Calculated properties

We ran r2SCAN on Pd3AuSn2 [P-3m1] and found that its electrons per atom (filled shells, Sn 5p) is 2.6 and its band centre from the Fermi level (filled shells, Sn 5p) is -3.99 eV.

When monoclinic MoW4V [C2/m, #12] is calculated with r2SCAN, the electrons per atom (filled shells, V 3d) is 3.9, the band centre from the Fermi level (filled shells, V 3d) is -1.93 eV, the electrons per atom (filled shells, W 5d) is 4.9, the band centre from the Fermi level (filled shells, W 5d) is -2.87 eV, the electrons per atom (filled shells, Mo 4d) is 5.2 and the band centre from the Fermi level (filled shells, Mo 4d) is -2.99 eV.

We ran r²SCAN+U on Na6Co(SO4)4·4H2O [P-1] and found that its electrons per atom (filled shells, Co 3d) is 7.2, its band centre from the valence band top (filled shells, Co 3d) is -1.91 eV, its electrons per atom (filled shells, H 1s) is 0.4, its band centre from the valence band top (filled shells, H 1s) is -7.38 eV, its electrons per atom (filled shells, S 3p) is 1.2 and its band centre from the valence band top (filled shells, S 3p) is -6.10 eV.

We ran r2SCAN on orthorhombic NiSc4C2 [Cmcm, #63] and found that its electrons per atom (filled shells, Sc 3d) is 1.8, its band centre from the Fermi level (filled shells, Sc 3d) is -1.98 eV, its electrons per atom (filled shells, Ni 3d) is 8.9, its band centre from the Fermi level (filled shells, Ni 3d) is -1.92 eV, its electrons per atom (filled shells, C 2p) is 3.5 and its band centre from the Fermi level (filled shells, C 2p) is -2.02 eV.